Computed values

[HSE06] As6Os5Ru4 [R3] (remark: doubtful: it includes the strain energy of another functional's geometry): mixing energy relative to Ru3As2 and Os3As2 in the P-3m1 structure = -0.664 meV/atom